First-principles data

When the calcium self-interstitial (Ca_i) in CaCuSb (space group P63/mmc) is calculated with r2SCAN with HSE06 band edges, the N_unpaired (q = +2) is 0.00, the N_unpaired (q = +1) is 1 and the N_unpaired (q = 0) is 2.
When antisite silver on the zinc sublattice (AgZn) in AgZnPS4 (space group Pna21) is calculated with r2SCAN with HSE06 band edges (remark: further charges may be stable), the N_unpaired (q = +1) is 0.00, the N_unpaired (q = 0) is 1, the N_unpaired (q = -1) is 0.00 and the N_unpaired (q = -3) is 0.00.
We ran r2SCAN with HSE06 band edges on a germanium substitutional on phosphorus (GeP) in HgP2 (space group Pna21) (site 4a at 0.12 0.44 0.35) and found that its N_unpaired (q = 0) is 1 and its N_unpaired (q = -1) is 0.00.
We ran r2SCAN with HSE06 band edges on antisite molybdenum on the zinc sublattice (MoZn) in tetragonal Sr2ZnMoO6 (remark: further charges may be stable) and found that its N_unpaired (q = +4) is 0.00, its N_unpaired (q = +3) is 1 and its N_unpaired (q = +1) is 3.
When O vacancy in Sr3GeO5 (space group P4/ncc) (site 4c at 0.25 0.25 0.21) is calculated with r2SCAN with HSE06 band edges (remark: further charges may be stable), the N_unpaired (q = +2) is 0.00, the N_unpaired (q = +1) is 1 and the N_unpaired (q = 0) is 0.00.
When B on Ge's site in SrCa3Ge2 (space group Pmc21) (site 2a at 0 0.36 0.76) is calculated with r2SCAN with HSE06 band edges, the N_unpaired (q = +1) is 2, the N_unpaired (q = 0) is 1 and the N_unpaired (q = -1) is 0.00.
When Ni on Ti's site in PdTiO4 (space group I41md) is calculated with r2SCAN with HSE06 band edges (remark: further charges may be stable), the N_unpaired (q = 0) is 0.00 and the N_unpaired (q = -2) is 2.
We ran r2SCAN with HSE06 band edges on an interstitial hydrogen atom (H_i) in RuMo2Se4 (space group P-1) and found that its N_unpaired (q = +1) is 0.00 and its N_unpaired (q = 0) is 1.